DFT results

When TeSe2 in C2 is calculated with r²SCAN+rVV10, the unit cell volume (6 atoms) is 173.3 Å³.
When wurtzite HgTe is calculated with AM05, the unit-cell volume (Z = 2) is 140.3 Å³.